Calculations on WO2(TeO3) [Cc] with DFT-HSE06 yield a calculated band gap of 3.60 eV.